When Ca4Au3Ga in Pmm2 is calculated with DFT (r2SCAN), the bulk modulus is 48 GPa.

We ran r²SCAN with spin–orbit coupling on electrons in SrGeTeO6 in P312 and found that its maximum power factor divided by relaxation time at 300 K is 2.9 ×10¹⁰ W/(m K² s), its maximum power factor divided by relaxation time at 600 K is 7.8 ×10¹⁰ W/(m K² s) and its maximum power factor divided by relaxation time at 900 K is 14 ×10¹⁰ W/(m K² s).

When orthorhombic Cu2CdSiTe2Se2 in Fmm2 is calculated with Boltzmann equation in r²SCAN, the r2SCAN BTE coherent share of κ_lat at 300 K is 3.33 %, the lattice thermal conductivity anisotropy ratio κ_max/κ_min at 300 K (BTE, r2SCAN) is 1.26, the r2SCAN BTE phonon thermal conductivity κ_ph in the direction of poorest heat conduction at 300 K is 2.66 W/mK, the average phonon broadening relative to mode frequency at 300 K from the BTE with the r2SCAN functional is 3.06 % and the average lattice thermal conductivity at 300 K from the Boltzmann transport equation with r2SCAN is 3.07 W/mK.

When the (10-12) surface plane of trigonal YTiTaO6 in P312 is calculated with DFT (r2SCAN), the γ_surf is 1.17 J/m^2.

When a substitutional Cr impurity at the In site in InP (in the growth that favours it most) is calculated with r²SCAN+rVV10 with HSE06 band edges, the formation energy for E_F in the middle of the band gap is 1.60 eV.

When anti-Ruddlesden-Popper Ba4Sb2O in I4/mmm is calculated with HSE06 with spin–orbit coupling, the undoped conductivity σ along lattice vector a divided by scattering time τ at 600 K is 0.00046 ×10¹⁸ per Ω m s, the undoped conductivity σ along lattice vector a divided by scattering time τ at 900 K is 0.017 ×10¹⁸ per Ω m s, the σ_cc/τ at zero doping and T = 600 K is 7.2e-05 ×10¹⁸ per Ω m s and the σ_cc/τ at zero doping and T = 900 K is 0.0029 ×10¹⁸ per Ω m s.

We ran DFT (r2SCAN) on hexagonal La3Mg3Ir2In in P-62m and found that its number of 5d electrons per lanthanum atom in filled states is 2.4, its lanthanum 5d band centre (filled states only, Fermi level at zero) is -2.19 eV, its number of 4f electrons per lanthanum atom in filled states is 0.2, its lanthanum 4f band centre (filled states only, Fermi level at zero) is -1.57 eV, its number of 5d electrons per iridium atom in filled states is 8.2 and its iridium 5d band centre (filled states only, Fermi level at zero) is -2.19 eV.

We ran r²SCAN+SOC on orthorhombic Mo2RuNi in Pmm2 and found that its DOS within ~0.2 eV of E_F is 0.972 states/eV per atom and its mean carrier speed at the Fermi energy is 3.565 10⁵ m/s.

We ran DFT (r2SCAN) on tetragonal ScMnPt6 in P4/mmm and found that its magnetic polarization J is 0.44 T and its spin polarization ratio at the Fermi level is 15 %.

When trigonal Sc3SBr7 in P3m1 is calculated with r²SCAN+rVV10 shifted to the HSE06 gap, the optical absorption edge at 1 μm⁻¹ (direct transitions only) is 3.73 eV, the calculated excess of the optical onset over the energy gap is 0.09 eV, the optical absorption edge at 10 μm⁻¹ (direct transitions only) is 4.23 eV, the direct contribution to the absorption coefficient at 589 nm is 0.00 per μm and the ideal solar cell efficiency for a 0.5 μm thick absorber with direct absorption only is 0.5 %.

When Ti11Ir4Ga9 in Cmmm is calculated with DFT (r2SCAN), the average volume per atom is 15.8 Å^3/atom.

When tetragonal Sr2Bi in I4/mmm is calculated with r²SCAN+rVV10 (remark: metallic, and in good metals electrons carry most of the heat), the B/G ratio is 1.32, the longitudinal speed of sound is 3.21 km s⁻¹, the shear wave velocity is 1.97 km s⁻¹, the Debye velocity is 2.17 km s⁻¹, the Debye temperature (Θ_D) is 191 K and the minimum lattice thermal conductivity is 0.35 W/mK.